La₂CuGaO₆ in R32 by the RPA on the spins' coupling (on r²SCAN+U's orbitals) -> E_AFM − EFM (RPA) -307 meV per magnetic atom, exchange coupling J through a single anion (RPA) -102.4 meV
KFeO2 in Immm by the RPA on the spins' coupling (on r²SCAN+U's orbitals) -> E_AFM − EFM (RPA) -211 meV per magnetic atom
Ca₃Co₃Fe₂O₁₂ in Ia3̄d by the RPA on the spins' coupling (on r²SCAN+U's orbitals) -> E_AFM − EFM (RPA) -413 meV per magnetic atom, exchange coupling J through a single anion (RPA) -86.0 meV